First-principles data

Q: What does r2SCAN+rVV10 give for CdGeSeBr2 (No. 36)?
A: The formation energy from the elements is -0.66 eV per atom.

Q: What does HSE06 hybrid DFT give for zinc orthosilicate-III?
A: The formation energy from the elements is -2.17 eV per atom.
When Zn2SiO4 (R-3) is measured, the formation enthalpy is -1643.1 kJ/mol, or -2.4328 eV/atom (298 K).

Q: What does r2SCAN+rVV10 give for MgSrGe (No. 62)?
A: The formation energy from the elements is -0.64 eV per atom.

Task: estimate the r2SCAN meta-GGA result for IrCePN (No. 129).
Answer: formation energy from the elements -1.29 eV per atom

Task: estimate the r2SCAN+rVV10 result for NaMn2SbTe (I41md).
Answer: formation energy from the elements -0.53 eV per atom

Q: What does r2SCAN meta-GGA give for GaCo4Mn (No. 156)?
A: The formation energy from the elements is -0.16 eV per atom.

Task: estimate the DFT (PBE) result for scheelite-type SrMoO4 (I41/a) (remark: doubtful: it includes the strain energy of another functional's geometry).
Answer: formation energy from the elements -2.65 eV per atom
Measurements on it find a formation enthalpy of -2.6966 eV/atom (298 K).

Q: What does r2SCAN+rVV10 give for MnCuO3 (No. 2)?
A: The formation energy from the elements is -1.56 eV per atom.

Task: estimate the r2SCAN meta-GGA result for GaMgLuO4 (No. 160).
Answer: formation energy from the elements -2.96 eV per atom

Q: What does r2SCAN meta-GGA give for K3LiCr2O8 (P-3m1)?
A: The formation energy from the elements is -2.14 eV per atom.

Q: What does DFT (PBE) give for BiMgTl (No. 129) (remark: doubtful: it includes the strain energy of another functional's geometry)?
A: The formation energy from the elements is -0.16 eV per atom.

Task: estimate the r2SCAN+D4 result for BiAlTeO6 (P312).
Answer: formation energy from the elements -1.89 eV per atom